Simulation summary

Formula	Symmetry	Theory	Result
TbHgTl$_5$Pb	Immm	GGA-PBEsol	density 12.32 g/cm³; states at Fermi level 0.43 per eV per atom
RbOH·2H2O	P4mm	GGA-PBEsol	density 2.61 g/cm³